DFT (PBEsol) run on PdInSn (space group R3m) finished: cell volume (hexagonal axes, 9 atoms) = 188.9 Å³, volume per atom = 20.99 Å³
DFT (r2SCAN) run on Ag2 Nb1 O3 (space group C2/m, #12) finished: cell volume = 724.3 Å³, number of atoms in the cell = 48
DFT (PBEsol) run on LiAsF₆ (lithium hexafluoroarsenate) (space group R3̄, #148) (remark: doubtful) finished: cell volume (hexagonal axes) = 286.9 Å³, number of formula units Z = 3
DFT (r2SCAN) run on Al2 Ga1 N2 Sb1 (space group P2₁, #4) finished: cell volume (Z = 2) = 179.3 Å³
DFT (PBE) run on Ta2O5 (space group Cmmm) finished: cell volume = 198.0 Å³, number of formula units Z = 2
HSE06+D3 run on Sb1 Se2 (space group C2/m, #12) finished: cell volume (24 atoms) = 659.0 Å³
rSCAN run on Al5 Cu1 Ru2 (space group Pmm2, #25) finished: cell volume (8 atoms) = 110.0 Å³
PET-OMAD-S (machine-learned potential) run on ScTaC2 (space group Imma) finished: cell volume = 363.8 Å³, number of atoms in the cell = 32